{"compound": "CsCu4S3", "space_group": "P4/mmm, no. 123", "method": "r²SCAN", "plasma frequency [eV]": 2.01, "RMS Fermi velocity [×10⁵ m/s]": 2.41, "ρ0λ product [×10⁻¹⁶ Ω m²]": 30.9, "smallest principal plasma frequency [eV]": 0.58, "ωp,max [eV]": 2.42, "ρλ product along the best axis [×10⁻¹⁶ Ω m²]": 21.5}